First-principles data

* GaInSe2 (#31): r2SCAN+rVV10 energy of formation -0.60 eV per atom
* VFe3S4 (#9): r2SCAN+rVV10 energy of formation -0.70 eV per atom
* Cu11Mg4Ba2 (#164): PBEsol energy of formation -0.07 eV per atom
* Tl2TeO3 (#31): r2SCAN energy of formation -0.90 eV per atom
* Sr3N (#193): rev-vdW-DF2 energy of formation -0.49 eV per atom
* gamma-Ga: PBE energy of formation 0.02 eV per atom
* gamma-K2CO3: r2SCAN energy of formation -1.91 eV per atom [experimental value: formation enthalpy -1151 kJ/mol, or -1.9882 eV/atom (298 K)]
* Y2Al3BN6 (P3m1): PBEsol (remark: doubtful: it includes the strain energy of another functional's geometry) energy of formation -1.08 eV per atom
* Ti2Ca3ON4 (#71): r2SCAN+rVV10 energy of formation -1.98 eV per atom
* B1 InN: PET-MAD-S 1.6 (machine-learned potential) energy of formation 0.04 eV per atom [experimental value: InN (wurtzite, P63mc): formation enthalpy -19.3 kJ/mol]
* Na2MnN2 (Ibam): r2SCAN energy of formation -0.38 eV per atom
* Nb2TaHfN4 (#99): PBE energy of formation -1.17 eV per atom
* Nb2K3O6 (#139): r2SCAN energy of formation -2.48 eV per atom
* Zn2BaN2 (#141): r2SCAN energy of formation -0.37 eV per atom
* NdLi5B16O28 (#1): r2SCAN energy of formation -2.63 eV per atom
* V2SiO7 (I-4): PBE energy of formation -2.40 eV per atom
* Sr3H10B2F2 (#12): r2SCANh energy of formation -1.15 eV per atom
* W3Y2Cs2O13 (#15): r2SCAN energy of formation -2.73 eV per atom
* SnInTe (#166): vdW-DF3-opt2 energy of formation -0.16 eV per atom
* Rh2MnIn (Fm-3m): r2SCAN energy of formation -0.53 eV per atom
* IrRuF8 (#5): r2SCAN+rVV10 energy of formation -1.76 eV per atom
* Zr2Ge (#140): PBEsol energy of formation -0.81 eV per atom
* Hg4S2SeTe (#47): PBE energy of formation 0.04 eV per atom
* BaB2Se4 (#87): r2SCAN energy of formation -0.81 eV per atom